Calculated properties

yttrium zirconium oxide Y2Zr2O7 (#12), for T = 300 K
functional: DFT (r2SCAN)
size of cubic forces relative to harmonic forces in per cent for classical thermal motion: 15
percentage share of four-phonon interactions in the scattering of heat-conducting phonons: 20
off-diagonal contribution to lattice thermal conductivity in percent: 10

RbNb2PS10 (Pc), at 300 K
functional: DFT (r2SCAN)
grain-interior phonon thermal conductivity parallel to a at 100 nm grain size: 0.27 W/(m·K)
κL along b in a single 100 nm grain: 0.23 W/(m·K)
lattice contribution to the thermal conductivity along c within one grain of size 100 nm: 1.1 W/(m·K)

La1 O1 P1 Zn1 (#129)
functional: r2SCAN+SOC
remark: The undoped crystal's own electrons and holes change the coefficient by 10 μV/K or more up to 10¹⁸ per cm³ at 900 K, and the second set's often at heavier doping and lower temperature too. Those values hang on the gap, and on giving electrons and holes the same relaxation time. r2SCAN usually makes a gap too narrow. HSE06 gives these bands a gap of 1.40 eV
intrinsic a-axis conductivity normalised by the relaxation time τ at 600 K: 0.0015 ×10¹⁸ per Ω m s
intrinsic a-axis conductivity normalised by the relaxation time τ at 900 K: 0.050 ×10¹⁸ per Ω m s
undoped conductivity σ along lattice vector c divided by scattering time τ at 600 K: 0.00023 ×10¹⁸ per Ω m s
undoped conductivity σ along lattice vector c divided by scattering time τ at 900 K: 0.0067 ×10¹⁸ per Ω m s

Mn-Pd compound Mn11Pd21 (#123)
functional: DFT (r2SCAN)
logarithmic derivative of the magnetic moment with respect to volume: 0.29
bulk modulus: 151 GPa

K3NaZn2Ge2 (Pm)
functional: DFT (r2SCAN)
average Bader charge of K: 0.72 e
average Bader charge of Na: 0.78 e
average Bader charge of Zn: -0.18 e
average Bader charge of Ge: -1.30 e

Zr-Ti-Rh compound Zr2TiRh5 (#55)
functional: DFT (r2SCAN)
volume-normalized absorption cross section of a small nanosphere in water (400–700 nm): 9.7 μm²/μm³
volume-normalized absorption cross section of a small nanosphere in water (700–1350 nm): 4.2 μm²/μm³

Nb-Rh-Al compound NbRh3Al2 (#123)
functional: DFT (r2SCAN)
bulk elastic modulus: 225 GPa

Ca-Ir-Bi compound Ca5Ir2Bi (#140)
functional: DFT (r2SCAN)
Ir 5d PDOS per atom integrated over occupied states: 8.8
occupied Ir 5d band center relative to the Fermi level: -1.93 eV
Bi 6s PDOS per atom integrated over occupied states: 1.9
occupied Bi 6s band center relative to the Fermi level: -10.91 eV
Bi 6p PDOS per atom integrated over occupied states: 4.8
occupied Bi 6p band center relative to the Fermi level: -2.37 eV

Mg1 O10 P2 Ti2 (#43)
functional: DFT (r2SCAN)
hole effective mass along the c axis: 1.5 m_0
hole effective mass along a: 5.9 m_0

ordered Ba0.5Ca0.5IrGe3 (#38), 12 GPa
functional: DFT (r2SCAN)
remark: without LO-TO splitting
highest-frequency Γ mode without LO–TO splitting: 289 cm^-1

strontium cerium neptunium nitride Sr4Ce3NpN8 (#166)
functional: r2SCAN shifted to the HSE06 gap
index of refraction at 589 nm for light polarized perpendicular to the c-axis: 2.87
RI at 589 nm (along c): 2.65

orthorhombic antiperovskite Sr3SiO, H_i defect, at the allowed chemical potentials that minimize its formation energy
functional: r2SCAN+rVV10 with HSE06 band edges
remark: further charges may be stable
formation energy (EF = Eg/2): 0.86 eV